- GaTaO₄ [C2/m]: BEEF-vdW cell volume V 310.7 Å³, number of atoms in the cell 24, volume per atom 12.94 Å³
- Zr₄NiGa [I422]: MACE-MPA-0 (machine-learned potential) cell volume V 234.7 Å³, number of formula units Z 2
- MgAl₂Si₂ [P3̄m1]: DFT (LDA) cell volume V (5 atoms) 92.38 Å³
- La2Ir [Pnma]: DFT-r2SCAN cell volume V (12 atoms) 339.8 Å³, volume per atom 28.32 Å³
- CuZr [Pm-3m]: DFT (LDA) cell volume V 32.47 Å³, number of atoms in the cell 2, volume per atom 16.23 Å³
- schreibersite (Fe₃P): DFT-PBE cell volume V 357.4 Å³, number of atoms in the cell 32
- KSb₂Se₄ [P1̄]: r2SCAN+rVV10 cell volume V 408.1 Å³, number of formula units Z 2
- TbMnGe [Pnma]: DFT-r2SCAN cell volume V (12 atoms) 240.8 Å³
- LaAlGe₃ [R3m]: DFT-r2SCAN cell volume V (hexagonal axes, Z = 3) 361.8 Å³
- Ca2HfGeO6 [Fm-3m]: DFT-PBEsol cell volume V (40 atoms) 471.3 Å³
- Zr₄RuPd [P4/mmm]: DFT-r2SCAN cell volume V 117.1 Å³, number of atoms in the cell 6
- double perovskite Ba2MgWO6 [Fm-3m]: revTPSS cell volume V (Z = 4) 533.2 Å³, volume per atom 13.33 Å³
- MgCdTe2 [P-4m2]: DFT-PBEsol cell volume V 135.3 Å³, number of atoms in the cell 4
- Ag₆In₂SnSb [P6̄m2]: SevenNet-0 (machine-learned potential) cell volume V (Z = 1) 227.2 Å³
- CaGeO₃ [R3̄]: MACE-MPA-0+D3(BJ) (machine-learned potential) cell volume V (hexagonal axes, 30 atoms) 353.3 Å³
- MgIn2SnO6 [R3]: PET-OMAD-S+D3(BJ) (machine-learned potential) cell volume V (hexagonal axes, 30 atoms) 353.4 Å³
- Ag₂GaBSe₄ [I4̄]: DFT-HSE06 cell volume V 353.0 Å³, number of formula units Z 2
- gupeiite (Fe₃Si): MACE-MPA-0 (machine-learned potential) cell volume V (Z = 4) 179.2 Å³, volume per atom 11.20 Å³
- NiPd₅Si₃ [Amm2]: HSEsol cell volume V 238.2 Å³, number of atoms in the cell 18
- MnV₄Se₈ [F4̄3m]: DFT-r2SCAN cell volume V 1103 Å³, number of atoms in the cell 52
- Ga₄Y₃N₇ [R3m]: DFT-r2SCAN cell volume V (hexagonal axes, Z = 3) 488.2 Å³
- Ti₂W₃ [R3̄m]: EAM (force field) cell volume V (hexagonal axes) 251.2 Å³, number of formula units Z 3
- CsVCl₆ [C2/m]: LDA+SOC (remark: doubtful: it relaxed to a cell whose proportions differ from the given one's by over 8%) cell volume V 422.6 Å³, number of atoms in the cell 16
- MnInGa₂O₆ [P1̄]: DFT-HSE06 cell volume V (Z = 2) 234.4 Å³, volume per atom 11.72 Å³